Calculated properties

compound, symmetry, method, remark, average Grüneisen parameter at 300 K
aluminium phosphide (AlP), P4_2/mnm, DFT (r2SCAN), doubtful, 0.419